rhombohedral InSbS2 in R-3m, #166 | r2SCAN+rVV10 | cell volume V (hexagonal axes): 295.1 Å³ | number of formula units Z: 3
wurtzite ZnS in P63mc, #186 | Stillinger-Weber (force field) | cell volume V: 78.99 Å³ | number of formula units Z: 2
tetragonal NbVO4 in I41md, #109 | r2SCAN+U | cell volume V: 266.2 Å³ | number of atoms in the cell: 24
L10 PtHg | MACE-MPA-0 (machine-learned potential) | cell volume V (Z = 1): 36.19 Å³ | volume per atom: 18.09 Å³
orthorhombic SiP2 in Pnma, #62 | r2SCAN | cell volume V: 515.8 Å³ | number of atoms in the cell: 24
Li14Si3O13 in P-1 | r2SCAN | cell volume V: 543.6 Å³ | number of formula units Z: 2
triclinic AgFe2SnSe6 in P-1, #2 | PBEsol | cell volume V: 365.4 Å³ | number of atoms in the cell: 20
Ti3Ge in Cmcm | WC | cell volume V (16 atoms): 248.0 Å³
monoclinic Cd3MnFeO5 in Cm, #8 | PBE+U | cell volume V (20 atoms): 253.2 Å³ | volume per atom: 12.66 Å³
rhombohedral Be3HgZn3Te7 in R3m, #160 | HSE06 | cell volume V (hexagonal axes, 42 atoms): 1130 Å³
rhombohedral Be5CN2 in R-3m, #166 | r2SCAN | cell volume V (hexagonal axes, Z = 3): 180.2 Å³ | volume per atom: 7.510 Å³
monoclinic AlIrTe4 in P2/m, #10 | r2SCAN+D4 | cell volume V (Z = 1): 152.8 Å³
tetragonal Na2ZnSnTe4 in I-4, #82 | AM05+U | cell volume V: 571.3 Å³ | number of atoms in the cell: 16
tetragonal Ba2CuO2F2 in I4/mmm, #139 | r2SCAN+U | cell volume V (14 atoms): 236.3 Å³
monoclinic BaYAlTiO6 in Cm, #8 | r2SCAN | cell volume V: 930.4 Å³ | number of atoms in the cell: 80
trigonal ScCuS2 in P3m1, #156 | vdW-DF2 | cell volume V (Z = 1): 79.61 Å³
tetragonal K2MgSnSe4 in I-42m, #121 | PBE | cell volume V: 470.6 Å³ | number of atoms in the cell: 16 | volume per atom: 29.41 Å³
cubic Sc3SnO in Pm-3m, #221 | LDA | cell volume V (Z = 1): 82.43 Å³ | volume per atom: 16.49 Å³
rhombohedral NaLiTaNbO6 in R3, #146 | MACE-MPA-0+D3(BJ) (machine-learned potential) | cell volume V (hexagonal axes): 344.7 Å³ | number of formula units Z: 3 | volume per atom: 11.49 Å³
tetragonal YBiSb4O8BrCl in I4mm, #107 | r2SCAN | cell volume V (Z = 2): 521.9 Å³
tetragonal AcIr2Sn2 in P4/nmm, #129 | r2SCAN | cell volume V: 226.7 Å³ | number of formula units Z: 2 | volume per atom: 22.67 Å³
tetragonal Hf2CrRh in P4/mmm, #123 | PET-OMat-S (machine-learned potential) | cell volume V: 67.80 Å³ | number of formula units Z: 1
orthorhombic Mg4La2PtAg in Amm2, #38 | N12 | cell volume V (Z = 2): 383.6 Å³
HfWN2 in P-6m2 | PBE | cell volume V: 44.47 Å³ | number of formula units Z: 1
cubic Co8TiMn3Ga4 in Pm-3m, #221 | SevenNet-0 (machine-learned potential) | cell volume V (Z = 1): 189.8 Å³ | volume per atom: 11.86 Å³
Pb2ZnSSe2 in P3m1 | r2SCAN+rVV10+SOC | cell volume V (Z = 2): 363.6 Å³ | volume per atom: 30.30 Å³
bcc Nb | PBEsol | cell volume V: 34.91 Å³ | number of atoms in the cell: 2
orthorhombic K2AgAs in Cmcm, #63 | PET-OMAD-S (machine-learned potential) | cell volume V (Z = 4): 462.6 Å³
triclinic Mn2ScMoO6 in P1, #1 | r2SCAN+U | cell volume V (10 atoms): 115.7 Å³
monoclinic NaSbP2S6 in P21, #4 | r2SCAN+rVV10 | cell volume V: 453.2 Å³ | number of atoms in the cell: 20
cubic Cs2CdSnCl6 in Fm-3m, #225 | PET-OMat-S (machine-learned potential) | cell volume V (Z = 4): 1317 Å³
monoclinic Ca2Ta2O7 in C2/m, #12 | HSE03+SOC | cell volume V (Z = 2): 354.3 Å³